| formula | symmetry | system | method | result |
|---|---|---|---|---|
| rhombohedral Mg$_3$WO$_6$ | R$\bar{3}$ | no spin | DFT (r2SCAN) | shear modulus G 74 GPa; E 191 GPa |
| tetragonal Pt$_4$Au$_5$ | I4/mmm | (110)-oriented surface | r2SCAN+rVV10 | surface energy γ 1.8 J m-2 |
| tetragonal ZrTi$_2$Nb | P4/mmm | - | DFT (r2SCAN) | average Bader volume per Zr atom 22.1 Å³; average Bader volume per Ti atom 15.4 Å³; average Bader volume per Nb atom 24.4 Å³ |
| tetragonal SrLiCuO$_2$ | P$\bar{4}$m2 | 2 + 2 superlattice | PBE0 | calculated bandgap 4.0 eV |
| rhombohedral La$_6$ZrO$_{12}$ | R$\bar{3}$ | - | DFT (r2SCAN) | shortest Zr–O distance 2.14 Å; shortest La–O distance 2.38 Å |
| monoclinic Ba$_2$ZnBiP | P2$_1$/m | - | HSE06+SOC | undoped electrical conductivity over relaxation time at 600 K 0.015 ×10¹⁸ per Ω m s; undoped electrical conductivity over relaxation time at 900 K 0.21 ×10¹⁸ per Ω m s |
| monoclinic Sn$_2$Ge$_5$Se$_3$Te$_4$ | Cm | +1% biaxial strain in the (100) plane | DFT (r2SCAN) | d$_{max}$ from Ge to its first coordination shell 3.620 Å; strain component in the direction normal to (100) -0.088 % |
| orthorhombic CaYPt$_2$Ga$_4$ | Amm2 | - | DFT (r2SCAN) | density of states at the Fermi level 0.40 per eV per atom |